Computed values

Crystal; Symmetry; Case; Theory; Remark; Result
Nb2O6Pb; C2/m, #12; under biaxial strain of +3% in the (001) plane, other dimensions fixed; PBEsol; without LO-TO splitting; highest optical phonon frequency at Γ 807 cm⁻¹
VNiRu2; P4/mmm; -; r2SCAN; -; "C11 430 GPa; C12 178 GPa; C13 243 GPa; C33 351 GPa; C44 202 GPa; C66 170 GPa"
AsAuO2Ti4; P-6m2, #187; -; MACE-MPA-0 (machine-learned potential); doubtful: it relaxed to a cell whose proportions differ from the given one's by over 8%; lowest optical phonon frequency at Γ (imaginary shown as negative) 56.33 cm⁻¹
Pt3Rh2Ru4; C2/m, #12; 99Ru Mössbauer parameters; r2SCAN; -; site-averaged isomer shift δ_IS (rel. to Ru metal) -0.12 mm/s
P4_2/mnm SnO2 (110)/I4/mmm CaO2 (001) heterojunction; -; -; r2SCAN+rVV10 with HSE06 band edges; -; "VBM of the film relative to the substrate -2.04 eV; CBM of the film relative to the substrate -4.29 eV"
Nb2PdS2Se4; C2/m, #12; -; r2SCAN+rVV10; -; worst-axis ρ_0λ 741 ×10⁻¹⁶ Ω m²
Cu3Au-type Pt3Sc; -; -; r2SCAN; -; "ħω_p 5.0 eV; Fermi-surface rms of the electron group velocity 0.45 ×10⁶ m/s; logarithmic average phonon frequency ω_log 13 meV; root-mean-square phonon energy ħω_2 weighted by electron–phonon coupling 15 meV; Eliashberg function moment 2∫ω α²F(ω) dω 70 meV²; phonon energy at which the cumulative electron-phonon coupling λ(ω) reaches half its total 13 meV"
rhombohedral Bi2Se3; R-3m, #166; H_i center; HSE06; -; "ε(0/+) − E_v 0.79 eV; E_c − ε(0/+) 0.00 eV"